Computed values

formula; symmetry; method; result
BaMgPd; P4/nmm; r2SCAN; "magnitude of e²qQ/h at the Mg site 2.25 MHz; max. NQR freq. (Mg) 0.674 MHz; Pd-site Vzz -4.75 ×10²¹ V/m²; ηQ(Pd) 0.00; magnitude of e²qQ/h at the Pd site 75.9 MHz; max. NQR freq. (Pd) 22.8 MHz"
NbCr3; No. 71; HSE06; lowest zone-center optical phonon frequency (negative if imaginary) 193.8 cm-1
P3121 GeO2(10-10) on Cm ScAl3N4(010) [wurtzite (11-20)]; -; r2SCAN+rVV10; "shortest film–substrate distance 1.81 Å; interface dipole 2.16 eV"
CaLaCrVO6; No. 7; r2SCAN+U; "convex hull distance ΔE_hull 11 meV/atom; ρ_calc 5.55 g/cm3"